Calculations on Cs3CoCl6 in Fm-3m with r2SCAN+rVV10 yield a volume of the unit cell of 1262 Å³ and a number of formula units Z of 4.
Calculations on Pb2Sn2Se2STe in Pmmm with r2SCAN yield a volume of the unit cell of 231.6 Å³ and a number of formula units Z of 1.
With r2SCAN, we obtain for Au6 Cu1 La8 Li1 in Fmm2, #42 a volume of the unit cell of 1760 Å³ and a number of formula units Z of 4.
With TM, we obtain for Mo2 N2 Si1 Ti1 in P4mm, #99 a volume of the unit cell of 71.64 Å³ and a number of atoms in the cell of 6.
With PBEsol, we obtain for Si5 Sn3 in P3m1, #156 a volume of the unit cell of 200.4 Å³, a number of formula units Z of 1 and a volume per atom of 25.05 Å³.
With PBEsol, we obtain for Ag10 Au2 Bi1 In3 in Pmmm, #47 a volume of the unit cell (Z = 1) of 292.1 Å³.
Calculations on N4 Ta1 Zr4 in I4/m, #87 with r2SCAN yield a volume of the unit cell of 233.2 Å³, a number of formula units Z of 2 and a volume per atom of 12.96 Å³.
With r2SCAN, we obtain for Mo3W3Ir4Ni2 in Imm2 a volume of the unit cell (24 atoms) of 344.7 Å³.
Calculations on Ga4AlAsP4 in Imm2 with GFN1-xTB (tight binding) yield a volume of the unit cell (20 atoms) of 450.0 Å³.
Calculations on NaSnAs in P63mc with r2SCAN yield a volume of the unit cell (Z = 2) of 164.2 Å³.
Calculations on Ag2 K1 Rb1 Te2 in C2/m, #12 with r2SCAN yield a volume of the unit cell of 397.7 Å³ and a number of formula units Z of 2.
With rev-vdW-DF2, we obtain for Mo3 Ta1 in Fm-3m, #225 a volume of the unit cell of 257.5 Å³, a number of atoms in the cell of 16 and a volume per atom of 16.09 Å³.
With r2SCAN, we obtain for Cu1 Fe4 Li3 O12 in Immm, #71 a volume of the unit cell (40 atoms) of 355.2 Å³.
With r2SCAN+rVV10, we obtain for NiS2 (nickel disulphide) in R-3m, #166 a volume of the unit cell (hexagonal axes, Z = 3) of 167.1 Å³.
With rSCAN, we obtain for Al1 B4 Mo1 in P6/mmm, #191 a volume of the unit cell of 51.26 Å³ and a number of formula units Z of 1.
With r2SCAN, we obtain for Ba3O2Te in I4/mmm a volume of the unit cell (Z = 2) of 348.2 Å³.
With r2SCAN+U+rVV10, we obtain for Br6 Cr1 In2 Sr1 in P-1, #2 a volume of the unit cell of 328.3 Å³, a number of formula units Z of 1 and a volume per atom of 32.83 Å³.
Calculations on SnO (tin(II) oxide) in Cmce, #64 with r2SCAN+rVV10 yield a volume of the unit cell of 282.0 Å³ and a number of formula units Z of 8.
Calculations on Gd1 Rh2 S1 in P4mm, #99 with r2SCAN yield a volume of the unit cell (Z = 4) of 285.6 Å³.
With r2SCAN, we obtain for Nb5 Rh1 in C2/m, #12 a volume of the unit cell (12 atoms) of 206.6 Å³ and a volume per atom of 17.22 Å³.
Calculations on černýite (copper cadmium tin sulphide) with HSE06 yield a volume of the unit cell (Z = 2) of 344.4 Å³ and a volume per atom of 21.52 Å³.
With PBEsol, we obtain for Ca2 O6 Sn1 Zr1 in P4/mmm, #123 a volume of the unit cell (10 atoms) of 133.2 Å³.
With r2SCAN, we obtain for C1 Cl1 N3 Sr3 in P3m1, #156 a volume of the unit cell (Z = 1) of 163.6 Å³.
Calculations on Br1 H1 Hf1 Se1 in R3m, #160 with r2SCAN+rVV10 yield a volume of the unit cell (hexagonal axes, 12 atoms) of 224.8 Å³ and a volume per atom of 18.73 Å³.
With PBE, we obtain for elpasolite dipotassium sodium aluminum hexafluoride a volume of the unit cell of 568.7 Å³, a number of formula units Z of 4 and a volume per atom of 14.22 Å³.
Calculations on Hf1 O4 Sn1 in P-4m2, #115 with SCAN yield a volume of the unit cell (6 atoms) of 66.69 Å³.
With r2SCAN+D3(BJ), we obtain for CH4N2Se in Pmc2_1, #26 a volume of the unit cell (32 atoms) of 372.6 Å³.
Calculations on Y2CdSe4 in Fd-3m with PET-OMat-S (machine-learned potential) yield a volume of the unit cell (56 atoms) of 1645 Å³.
Calculations on Cu1 F2 Fe1 P2 Sr2 in Pccm, #49 with r2SCAN yield a volume of the unit cell of 275.2 Å³ and a number of atoms in the cell of 16.
With SevenNet-l3i5 (machine-learned potential), we obtain for In2 O6 Zn3 in R3m, #160 a volume of the unit cell (hexagonal axes) of 439.0 Å³, a number of atoms in the cell of 33 and a volume per atom of 13.30 Å³.
With rev-vdW-DF2, we obtain for Nb1 S4 W1 in Pm, #6 a volume of the unit cell of 110.9 Å³, a number of formula units Z of 1 and a volume per atom of 18.48 Å³.
Calculations on PdCu3 in I4/mmm with PBEsol yield a volume of the unit cell of 97.63 Å³ and a number of atoms in the cell of 8.